Computed values

## Rb$_2$MoCl$_4$Br$_2$ (#139)
HSE06 results
calculated band gap E$_g$: 1.38 eV

## Ba$_3$SnS$_5$ (#140)
HSE06 results
calculated band gap E$_g$: 2.68 eV